Computed values

r2SCAN+U predicts that monoclinic SrMn₃(P₂O₇)₂ in P2₁/c, monoclinic has an elastic stiffness constant C46 of -3.3 GPa.

r2SCAN+U+rVV10 gives orthorhombic CoMoTeO₆ in P2₁2₁2, orthorhombic an elastic stiffness constant C11 of 178 GPa, an elastic stiffness constant C12 of 82.4 GPa, an elastic stiffness constant C13 of 34.7 GPa, an elastic stiffness constant C22 of 164 GPa, an elastic stiffness constant C23 of 18.2 GPa and an elastic stiffness constant C33 of 89.4 GPa.

DFT-r2SCAN gives tetragonal Tb₂MgGe₂ in P4/mbm, tetragonal an elastic stiffness constant C11 of 134 GPa, an elastic stiffness constant C12 of 44.2 GPa, an elastic stiffness constant C13 of 52.4 GPa, an elastic stiffness constant C33 of 144 GPa, an elastic stiffness constant C44 of 80.7 GPa and an elastic stiffness constant C66 of 70.4 GPa.

r2SCAN+rVV10 gives monoclinic GeNTe in C2/m, monoclinic an elastic stiffness constant C11 of 99.1 GPa, an elastic stiffness constant C12 of -6.9 GPa, an elastic stiffness constant C13 of -0.4 GPa, an elastic stiffness constant C22 of 98.7 GPa, an elastic stiffness constant C23 of -0.4 GPa and an elastic stiffness constant C33 of 15.7 GPa.

r2SCAN+rVV10 predicts that cubic K₃BiSe₃ in P2₁3, cubic has an elastic stiffness constant C11 of 32.8 GPa, an elastic stiffness constant C12 of 8.6 GPa and an elastic stiffness constant C44 of 8.7 GPa.

DFT-r2SCAN predicts that tetragonal TiRh₅Zn₄ in P4/mmm, tetragonal has an elastic stiffness constant C11 of 280 GPa, an elastic stiffness constant C12 of 165 GPa, an elastic stiffness constant C13 of 154 GPa, an elastic stiffness constant C33 of 282 GPa, an elastic stiffness constant C44 of 97.7 GPa and an elastic stiffness constant C66 of 113 GPa.

r2SCAN+U predicts that Co2As2O5 in P-1 has an elastic stiffness constant C44 of 25.8 GPa, an elastic stiffness constant C55 of 26.2 GPa, an elastic stiffness constant C66 of 32.0 GPa, an elastic stiffness constant C14 of -10.7 GPa, an elastic stiffness constant C15 of -0.1 GPa and an elastic stiffness constant C16 of -2.6 GPa.

r2SCAN+rVV10 predicts that Y3AsSe6 in Cmc21 has an elastic stiffness constant C44 of 19.8 GPa, an elastic stiffness constant C55 of 20.9 GPa and an elastic stiffness constant C66 of 19.3 GPa.